crystal  space group  case  theory  result  measured
Ge2SiO6  P42/mnm  -  r²SCAN+rVV10  shear modulus 172 GPa; Young's modulus 427 GPa  -
CuSiPS  Pca21  -  HSE06  theoretical least direct gap 2.26 eV  -
InCdIO₆  No. 150  -  HSE06+D3  formation energy -0.9 eV per atom  -
spinel sodium molybdate  -  +1.5% biaxial strain in the (111) plane, other dimensions held  GGA-PBE  static dielectric constant 7  unstrained Na2MoO4 (α, Fd-3m): static permittivity 4.1 (ceramic, at 13.394 GHz, sintered at 660 °C)
ordered In₀.₂₅Ga₀.₇₅N  No. 156  Mn substitutional on Ga (site 2 of 3), 16.7% Mn  PW91  net spin moment of the cell 3.978 μB; largest spin moment on one atom 3.905 μB  -
Hf₂UMgN₄  No. 139  -  r²SCAN  largest atomic moment 1.30 μB; magnetisation 0.00 T; size of the spin polarisation at Fermi level 0.0 %; lead of parallel spins over the best other order -56.1 meV per magnetic atom  -
TmPb₂SbO₆  No. 15  -  r²SCAN  formation energy -2.1 eV per atom  -
thallium tetrathiophosphate (Tl₃PS₄)  No. 217  -  r²SCAN+rVV10  net magnetic moment 0.0 μB per atom  -